Computed values

Formula & Space group & Functional & Result \\
\hline
Eu$_2$AsI & R$\bar{3}$m & r2SCAN+rVV10 & volume of the unit cell (hexagonal axes, 12 atoms) 388.1 Å³ \\
Zn2SnGeN4 & Pc & DFT-PBE & unit cell volume 205.0 Å³; number of formula units Z 2 \\
Fe8Rh3Pd & P4/mmm & DFT-r2SCAN & volume of the conventional unit cell 155.3 Å³; number of atoms in the cell 12 \\
AlCo$_4$Si & P$\bar{6}$m2 & DFT-PBE & cell volume V (Z = 1) 67.07 Å³ \\
Sc2Ge2Se2S3 & P3m1 & DFT (LDA) & unit cell volume 183.9 Å³; number of formula units Z 1 \\
In$_{23}$WSc$_8$ & P4/mmm & DFT-r2SCAN & volume of the conventional unit cell 710.1 Å³; number of atoms in the cell 32 \\
GaTlIn$_2$Te$_4$ & I222 & DFT-PBE & unit cell volume 528.7 Å³; number of atoms in the cell 16; volume per atom 33.04 Å³ \\
Ga$_2$HgSe$_3$S & P1 & r2SCAN+rVV10 & conventional cell volume (7 atoms) 173.1 Å³; volume per atom 24.73 Å³ \\
Ni$_3$CoLa$_2$P$_4$ & P$\bar{4}$m2 & DFT-r2SCAN & unit cell volume 154.4 Å³; number of atoms in the cell 10 \\
IrMn$_2$ & Cmcm & DFT-r2SCAN & conventional cell volume (12 atoms) 165.8 Å³ \\
Np$_2$LiK$_3$Se$_6$ & C2/m & r2SCAN+rVV10 & conventional cell volume (24 atoms) 685.2 Å³; volume per atom 28.55 Å³ \\
Zr$_2$CaSrO$_6$ & Imm2 & PBE+U & unit cell volume 276.5 Å³; number of atoms in the cell 20; volume per atom 13.82 Å³ \\
Nb3Ru & Fm-3m & DFT-PBEsol & unit cell volume (16 atoms) 260.1 Å³ \\
AuSbS$_3$ & Pbcm & r2SCAN+rVV10 & unit-cell volume 454.6 Å³; number of atoms in the cell 20 \\
BeZnSeTe & R3m & PET-MAD-S 1.6 (machine-learned potential) & volume of the unit cell (hexagonal axes, Z = 3) 271.9 Å³ \\
SrAl2Ge2 & I4/mmm & DFT-r2SCAN & cell volume 223.7 Å³; number of atoms in the cell 10 \\